{"compound": "Ag2ZrTe3", "space_group": "P21/m", "method": "r2SCAN+rVV10", "exfoliation energy [meV/Å²]": 18.6, "exfoliation energy [meV/atom]": 78, "layer ionisation energy [eV]": 4.85, "layer electron affinity [eV]": 4.45}
{"compound": "C15H12N6O3Zn", "space_group": "P-1", "method": "r2SCAN+rVV10", "exfoliation energy [meV/Å²]": 17.0, "exfoliation energy [meV/atom]": 33, "layer ionisation energy [eV]": 5.10, "layer electron affinity [eV]": 1.96}
{"compound": "niobium disulphide", "space_group": "R3m, #160", "system": "layer: kind 1 of 3", "method": "r2SCAN+rVV10", "exfoliation energy [meV/Å²]": 23.9, "exfoliation energy [meV/atom]": 78, "exfoliation energy from a better stacking [meV/Å²]": 24.6, "layer ionisation energy [eV]": 6.33}
{"compound": "Sr(H2SO4)(HSO4)2", "space_group": "P-1", "method": "r2SCAN+rVV10", "exfoliation energy [meV/Å²]": 23.3, "exfoliation energy [meV/atom]": 28, "exfoliation energy without relaxing the layer [meV/Å²]": 38.1, "layer ionisation energy [eV]": 8.99, "layer electron affinity [eV]": 2.06}
{"compound": "PdVSe4", "space_group": "C2/m", "method": "r2SCAN+rVV10", "exfoliation energy [meV/Å²]": 25.8, "exfoliation energy [meV/atom]": 96, "layer states at Fermi level [per eV per atom]": 0.29, "layer work function [eV]": 5.56, "layer net moment [μB per formula unit]": 1.19}
{"compound": "Gd2SnI2", "space_group": "P-3m1, #164", "method": "r2SCAN+rVV10", "exfoliation energy [meV/Å²]": 12.9, "exfoliation energy [meV/atom]": 43, "exfoliation energy from a better stacking [meV/Å²]": 13.3}
{"compound": "KSrCa3Co8GaGe7", "space_group": "I4mm, #107", "method": "r2SCAN+rVV10", "exfoliation energy [meV/Å²]": 31.5, "exfoliation energy without the dispersion term [meV/Å²]": 23.5}
{"compound": "AgMoCl4", "space_group": "C2/c, #15", "method": "r2SCAN+U+rVV10", "exfoliation energy [meV/Å²]": 12.1, "exfoliation energy [meV/atom]": 51, "exfoliation energy from a better stacking [meV/Å²]": 12.7, "layer ionisation energy [eV]": 6.81}
{"compound": "GdB", "space_group": "Cmcm, #63", "method": "r2SCAN+rVV10", "exfoliation energy [meV/Å²]": 114.93}
{"compound": "NbMo2O8", "space_group": "C2/m, #12", "method": "r2SCAN+rVV10", "exfoliation energy [meV/Å²]": 33.0, "exfoliation energy without the dispersion term [meV/Å²]": 17.89}
{"compound": "Cu2ZrS3", "space_group": "P21/m, #11", "method": "r2SCAN+rVV10", "exfoliation energy [meV/Å²]": 19.4, "exfoliation energy [meV/atom]": 65, "layer ionisation energy [eV]": 5.45, "layer electron affinity [eV]": 4.64}
{"compound": "La2PBr2", "space_group": "P-3m1, #164", "method": "r2SCAN+rVV10", "exfoliation energy [meV/Å²]": 12.9, "exfoliation energy [meV/atom]": 41, "layer states at Fermi level [per eV per atom]": 0.33, "layer work function [eV]": 4.26, "layer thickness between outermost nuclei [Å]": 7.02}
{"compound": "Fe7Sb10O18Br8", "space_group": "P-1, #2", "method": "r2SCAN+U+rVV10", "exfoliation energy [meV/Å²]": 18.8, "exfoliation energy [meV/atom]": 46, "layer ionisation energy [eV]": 5.56}
{"compound": "molybdic oxide", "space_group": "Cmcm, #63", "method": "r2SCAN+rVV10", "exfoliation energy [meV/Å²]": 23.3, "exfoliation energy [meV/atom]": 41, "layer ionisation energy [eV]": 8.36, "layer electron affinity [eV]": 8.01}